Calculated properties

With r²SCAN, we obtain for non-crystalline FeScB (atomic ratio Fe:Sc:B = 68:7:25) (remark: a learned potential made the glass) a phonon heat capacity C_v(100 K) in the harmonic approximation of 0.235 J/g·K, a phonon heat capacity C_v(150 K) in the harmonic approximation of 0.342 J/g·K, a phonon heat capacity C_v(200 K) in the harmonic approximation of 0.408 J/g·K, a phonon heat capacity C_v(250 K) in the harmonic approximation of 0.451 J/g·K, a phonon heat capacity C_v(300 K) in the harmonic approximation of 0.480 J/g·K and a phonon heat capacity C_v(400 K) in the harmonic approximation of 0.514 J/g·K. Calculations on interstitial Sc in Sc2CF2 in P-3m1 with r2SCAN+rVV10 with HSE06 band edges (remark: further charges may be stable) yield a (3+/2+) level relative to the valence band maximum of 1.13 eV, a (3+/2+) level's depth below the conduction band minimum of 0.72 eV, a (2+/+) level relative to the valence band maximum of 1.50 eV and a (2+/+) level's depth below the conduction band minimum of 0.35 eV.